Calculated properties

Formula  Symmetry  Method  Incompressibility [GPa]
Sc2Al3AgSe8  Imm2  DFT-PBEsol  68
intermetallic Fe2Ni2PdPt2  C2/m, No. 12  DFT-r2SCAN  208